{"formula": "Mo2Ru7Co", "sg": "No. 156", "xc": "DFT (r2SCAN)", "volume of the unit cell (Z = 1) [Å³]": 136.9, "volume per atom [Å³]": 13.69}
{"formula": "Ca2ScAgO4", "sg": "No. 123", "xc": "hybrid DFT (HSE06)", "cell volume V [Å³]": 129.5, "number of formula units Z": 1}
{"formula": "Mn2CoSn", "sg": "F-43m", "xc": "MACE-MPA-0 (machine-learned potential)", "unit cell volume (16 atoms) [Å³]": 220.9, "volume per atom [Å³]": 13.81}
{"formula": "Li2UNb3N6", "sg": "No. 12", "xc": "DFT (r2SCAN)", "volume of the conventional unit cell [Å³]": 260.6, "number of atoms in the cell": 24}
{"formula": "Hf2ZrSnO8", "sg": "No. 121", "xc": "DFT (r2SCAN)", "cell volume (Z = 2) [Å³]": 269.0, "volume per atom [Å³]": 11.21}
{"formula": "hexagonal La2O3", "sg": "P-3m1", "xc": "r²SCAN+D4", "conventional cell volume (Z = 1) [Å³]": 81.48}
{"formula": "Al3V3N8", "sg": "No. 6", "xc": "PET-OMat-S+D3(BJ) (machine-learned potential)", "unit-cell volume (14 atoms) [Å³]": 164.0}
{"formula": "Na4OsN3", "sg": "No. 9", "xc": "DFT (r2SCAN)", "unit cell volume (Z = 4) [Å³]": 513.6, "volume per atom [Å³]": 16.05}